First-principles data

We ran DFT-PBEsol on PtCoIr$_2$Ge$_4$Si$_4$ in P2/m and found that its cell volume (12 atoms) is 188.7 Å³ and its volume per atom is 15.72 Å³.
We ran DFT-r2SCAN on FeRh6Zn5 in Immm and found that its unit cell volume (24 atoms) is 318.7 Å³.
We ran DFT-PBEsol on Al$_2$CuNiCo in P3m1 and found that its unit cell volume (Z = 1) is 64.50 Å³ and its volume per atom is 12.90 Å³.
We ran PET-OMat-S (machine-learned potential) on Na2In4I3Cl3 in C2 and found that its conventional cell volume is 826.1 Å³ and its number of formula units Z is 2.
We ran DFT-PBE on NiCoIrNb in Pmmm and found that its unit cell volume is 52.91 Å³, its number of atoms in the cell is 4 and its volume per atom is 13.23 Å³.
When B2 AgSc in Pm$\bar{3}$m is calculated with MS2, the cell volume is 39.46 Å³ and the number of atoms in the cell is 2.
We ran DFT-r2SCAN on NiPbCs$_2$Br$_6$ in P$\bar{6}$m2 and found that its unit-cell volume is 730.2 Å³ and its number of formula units Z is 2.
We ran DFT-PBEsol on Fe2CoNiPd4P4 in I-42m and found that its conventional cell volume (Z = 2) is 294.2 Å³.